DFT results

Compound  Symmetry  Method  Average volume per atom [Å^3/atom]
Hg2AgZr5  P-4m2, tetragonal  r2SCAN  21.3